Calculated properties

Ag2Ca2Hg [C2/m] by r2SCAN+rVV10 -> unit cell volume 478.0 Å³, number of formula units Z 4
CIn2Ti [C2] by r2SCAN -> unit cell volume 1756 Å³, number of atoms in the cell 96